Calculated properties

Calculations on Rb2KCmF6 [P21/c] with DFT-r2SCAN yield a formation energy from the elements of -3.44 eV atom⁻¹.
With DFT-r2SCAN, we obtain for InSbTe2 [P4/mmm, #123] (remark: doubtful) a formation energy from the elements of -0.19 eV atom⁻¹.
With DFT-r2SCAN, we obtain for BaPbCu2F8 [I422] a formation energy from the elements of -2.61 eV atom⁻¹.
With DFT-HSE06, we obtain for HgZn3S3Te [R3m, #160] (remark: doubtful: it includes the strain energy of another functional's geometry) a formation energy from the elements of -0.65 eV atom⁻¹.
With DFT-HSE06, we obtain for Ti2Al7 [Fmmm, #69] (remark: doubtful: it includes the strain energy of another functional's geometry) a formation energy from the elements of -0.21 eV atom⁻¹.
Calculations on Rb6H5Cl [C2/m, #12] with r2SCAN+rVV10 yield a formation energy from the elements of -0.60 eV atom⁻¹.
With DFT-r2SCAN, we obtain for La2IrAgAu [P4/nmm] a formation energy from the elements of -0.68 eV atom⁻¹.
With RPA@r2SCAN, we obtain for YWN3 [Pmc21] a formation energy from the elements of -1.02 eV atom⁻¹.
With DFT (LDA), we obtain for SrNbO3 [R-3c, #167] (remark: doubtful: it includes the strain energy of another functional's geometry) a formation energy from the elements of -3.37 eV atom⁻¹.
With DFT (LDA), we obtain for Ti2NbMoSi4 [Pmm2, #25] (remark: doubtful: it includes the strain energy of another functional's geometry) a formation energy from the elements of -0.43 eV atom⁻¹.
Calculations on Na3PtSb2 [Immm, #71] with r2SCAN+rVV10 yield a formation energy from the elements of -0.53 eV atom⁻¹.
With PET-OMat-S (machine-learned potential), we obtain for PbSn4S5 [R-3m, #166] a formation energy from the elements of -0.45 eV atom⁻¹.
Calculations on LaMg2SnGe [I4mm, #107] with DFT-r2SCAN yield a formation energy from the elements of -0.57 eV atom⁻¹.
With r2SCAN+U, we obtain for Ba2CuGe2O7 [P-421m] a formation energy from the elements of -2.27 eV atom⁻¹.
With r2SCAN+rVV10, we obtain for TaCu3Po4 [P-43m, #215] a formation energy from the elements of -0.04 eV atom⁻¹.
Calculations on K2Br3F6 [C2/c] with DFT-r2SCAN yield a formation energy from the elements of -1.57 eV atom⁻¹.
Calculations on YbCoGeH [P4/nmm, #129] with DFT-r2SCAN yield a formation energy from the elements of -0.59 eV atom⁻¹.
Calculations on SrSc2Ni9 [R-3m] with DFT-r2SCAN yield a formation energy from the elements of -0.24 eV atom⁻¹.
With DFT-PBEsol, we obtain for Na3IF2 [P-3m1] a formation energy from the elements of -2.11 eV atom⁻¹.
With revPBE, we obtain for cubic ZrW2O8 [P213, #198] a formation energy from the elements of -2.41 eV atom⁻¹.
With DFT-r2SCAN, we obtain for SrZrSO6 [P312] a formation energy from the elements of -2.33 eV atom⁻¹.
Calculations on Ti3V2W(PO4)6 [R3, #146] with r2SCAN+U yield a formation energy from the elements of -2.65 eV atom⁻¹.
Calculations on Sr2Ag3In4Al [P-4m2, #115] with DFT-r2SCAN yield a formation energy from the elements of -0.34 eV atom⁻¹.
Calculations on Ba2MgSnTe5 [Cmc21] with r2SCAN+rVV10 yield a formation energy from the elements of -1.22 eV atom⁻¹.
Calculations on LaYIn3 [Cmcm] with DFT-r2SCAN yield a formation energy from the elements of -0.63 eV atom⁻¹.
With r2SCAN+rVV10, we obtain for KTlPbSe2 [C2/m] a formation energy from the elements of -0.74 eV atom⁻¹.
Calculations on Pt2Sn3 [P63/mmc, #194] with DFT-r2SCAN yield a formation energy from the elements of -0.51 eV atom⁻¹.
Calculations on Y2Pd3H9 [P6/mmm, #191] with DFT-r2SCAN yield a formation energy from the elements of -0.33 eV atom⁻¹.
Calculations on Rb2IrBrCl5 [I4mm, #107] with r2SCAN+rVV10 yield a formation energy from the elements of -1.45 eV atom⁻¹.
With DFT-r2SCAN, we obtain for ordered W0.5Mo0.5Cr [Fm-3m, #225] a formation energy from the elements of 0.17 eV atom⁻¹.
Calculations on Y6MgIn [P4/mmm, #123] with DFT-r2SCAN yield a formation energy from the elements of -0.15 eV atom⁻¹.
Calculations on SrCa2VCl8 [P2/m, #10] with r2SCAN+U+rVV10 yield a formation energy from the elements of -2.44 eV atom⁻¹.